{"compound": "V₂Sc₂O₇", "space_group": "C2/m", "method": "r2SCAN+U", "mean Bader charge (Sc) [e]": 2.13, "mean Bader charge (V) [e]": 2.16, "mean Bader charge (O) [e]": -1.23}
{"compound": "ZrTb₂S₅", "space_group": "Pnma", "method": "r2SCAN meta-GGA", "elastic constant (C44) [GPa]": 53.6, "elastic constant (C55) [GPa]": 51.0, "elastic constant (C66) [GPa]": 50.2}
{"compound": "ZrSbSe4", "space_group": "C2/m", "method": "r2SCAN+rVV10", "plasma frequency [eV]": 2.68, "rms Fermi velocity [×10⁵ m/s]": 4.51, "resistivity times mean free path [×10⁻¹⁶ Ω m²]": 34.2, "lowest plasma frequency [eV]": 1.04, "highest plasma frequency [eV]": 3.68, "resistivity times mean free path along best axis [×10⁻¹⁶ Ω m²]": 20.6}
{"compound": "InGaBi", "space_group": "P21/m", "method": "r2SCAN+rVV10", "nearest neighbours (In–Ga) [Å]": 2.83, "nearest neighbours (Ga–Bi) [Å]": 2.89}
{"compound": "ordered Bi₂Se₂.₅S₀.₅", "space_group": "C2/m", "method": "r2SCAN+rVV10", "remark": "has imaginary modes", "most imaginary phonon frequency [cm-1]": -47, "highest phonon frequency [cm-1]": 220, "highest longitudinal phonon frequency at gamma [cm-1]": 215}
{"compound": "ordered MoS₀.₅Se₀.₅Te", "space_group": "R3m", "system": "under biaxial strain of +1.2% in the (0001) plane", "method": "DFT-LDA", "volume [Å³ per atom]": 21.4}
{"compound": "AgScCs₂Cl₆", "space_group": "Fm3̄m", "method": "HSE06 hybrid DFT", "density [g/cm³]": 3.566, "mean distance to the nearest neighbour [Å]": 2.774, "lattice constant a [Å]": 10.55, "mean distance from the Cl site to its first shell of neighbours [Å]": 2.498, "measured": "a = 10.452 Å (elpasolite (cubic K2NaAlF6 type), powder X-ray diffraction)"}
{"compound": "Zn₃Mg₄", "space_group": "P6/mmm", "method": "vdW-DF-C09", "density of states within about 0.4 eV of the Fermi level [states/eV per atom]": 0.310}
{"compound": "IrCoCa₃O₆", "space_group": "C2/c", "method": "GW (G0W0 from r2SCAN+U)", "quasiparticle weight at valence top": 0.72, "quasiparticle weight at conduction bottom": 0.72}
{"compound": "U₂MnK₂Te₆", "space_group": "C2/m", "method": "r2SCAN+rVV10", "spin polarisation of current [%]": 100}
{"compound": "amorphous Ta69Si21Pb10 oxide", "method": "r2SCAN+rVV10", "remark": "a learned potential made the glass", "density [g/cm³]": 6.55}
{"compound": "SrBON", "space_group": "P2₁/c", "method": "r2SCAN meta-GGA", "density [g/cm³]": 4.17, "energy above competing phases [meV/atom]": 0, "cohesive energy [eV/atom]": 6.08}